trigonal BaGe4O9 (P321) by AMSET (on r2SCAN's bands) -> mobility of electrons in the photodiode 33.4 cm²/(V s), mobility of holes in the photodiode 1.0 cm²/(V s)